- LaPtSn in P31m, substitutional Sb impurity at the Sn site, 1-in-9 replacement: DFT (PBEsol) substitution energy E$_{sub}$ 0.27 eV
- ZnCN$_2$ (zinc cyanamide) in R$\bar{3}$m: r2SCAN meta-GGA mean Zn on-site force constant 101 N/m, mean C on-site force constant 872 N/m, mean N on-site force constant 492 N/m
- pyrite-type ruthenium disulfide: r2SCAN meta-GGA one-dimensional rms displacement of Ru atoms at 0 K 0.029 angstrom, one-dimensional rms displacement of S atoms at 0 K 0.041 angstrom
- As$_4$Se$_3$ (tetraarsenic triselenide) in R$\bar{3}$m: r2SCAN with spin–orbit coupling (remark: The undoped crystal's own electrons and holes change the coefficient by 10 μV/K or more up to 10¹⁹ per cm³ at 300 K, up to 10²⁰ at 600 K and up to 10²⁰ at 900 K, and the second set's often at heavier doping and lower temperature too. Those values, of which some even have their sign reversed, hang on the gap, and on giving electrons and holes the same relaxation time. r2SCAN usually makes a gap too narrow. HSE06 gives these bands a gap of 0.14 eV) undoped thermopower S at 300 K with relaxation time inversely proportional to the DOS 109 μV K⁻¹, undoped thermopower S at 600 K with relaxation time inversely proportional to the DOS 66 μV K⁻¹, undoped thermopower S at 900 K with relaxation time inversely proportional to the DOS 51 μV K⁻¹
- LaCoAl5 in P4/mmm, at 6 GPa: MACE-MPA-0 (machine-learned potential) lowest optical-branch frequency at the BZ center (negative for an imaginary mode) 132.8 1/cm
- orthorhombic beryllium silicon nitride, Si antisite on the Be site: r2SCAN with HSE06 band edges (remark: further charges may be stable) (0/2+) CTL above the VBM 4.76 eV, (0/2+) CTL below the CBM 1.74 eV
- TlReOCl4 in C2/m: r2SCAN+rVV10 shifted to the HSE06 gap calculated optical absorption onset relative to E$_g$ 0.05 eV, lowest photon energy with direct absorption coefficient α$_{dir}$ ≥ 10 μm⁻¹ 1.22 eV, ideal solar cell efficiency for a 0.5 μm thick absorber with direct absorption only 30.5 %
- Ba$_2$Mg$_4$Sn$_3$Ge in P$\bar{4}$m2: r2SCAN meta-GGA total DOS at the Fermi energy calculated with SOC 0.27 per eV per atom
- TaCu2Pd in Pmmn: EAM (force field) Debye temperature from elastic constants 246.1 K
- Mg$_2$TiSnO$_6$ in R3: HSE06 hybrid DFT calculated smallest direct band-gap energy E$_g$,dir 5.03 eV, calculated energy gap including spin-orbit interaction 4.88 eV, calculated lowest direct bandgap including spin-orbit interaction 5.03 eV
- La4As2Cl3 in P-3m1: r2SCAN+rVV10 unscreened free-electron (Drude) plasma energy 3.00 eV, lowest principal unscreened plasma frequency 0.29 eV, lowest plasmon frequency 1.78 eV, photon-energy span of the clear window above the plasmon 0.00 eV, solar absorptance α$_s$ (opaque) 56 %, light transmittance τ$_v$ of a 10 nm layer 78 %
- Sc$_4$InGeN$_2$ in P$\bar{6}$m2: r2SCAN meta-GGA unscreened free-electron (Drude) plasma energy 3.97 eV, lowest principal unscreened plasma frequency 1.16 eV, lowest plasmon frequency 13.36 eV, plasmonic quality factor −ε$_1$/ε$_2$ at 633 nm 0.11, solar absorptance α$_s$ (opaque) 45 %